* tetragonal MgMnCu$_{4}$Ga$_{2}$ intermetallic in #123: r2SCAN shear modulus 40.5 GPa, Young's modulus 108 GPa, Poisson ratio 0.34, density 7.34 g/cm³, hydrostatic bulk modulus 113 GPa, universal anisotropy index 6.0
* La3MgTi4O12 in P1: r2SCAN+U shear modulus 74.2 GPa, Young's modulus 194 GPa, Poisson ratio 0.31, density 5.68 g/cm³, hydrostatic bulk modulus 167 GPa, universal anisotropy index 0.22
* Ca3Ga2Sn2 in Immm: r2SCAN shear modulus 30.3 GPa, Young's modulus 74.4 GPa, Poisson ratio 0.23, density 4.32 g/cm³, hydrostatic bulk modulus 44.7 GPa, universal anisotropy index 0.58
* NbOF3 in Aem2: r2SCAN+rVV10 shear modulus 42.4 GPa, Young's modulus 101 GPa, Poisson ratio 0.19, density 4.32 g/cm³, hydrostatic bulk modulus 37.3 GPa, universal anisotropy index 3.2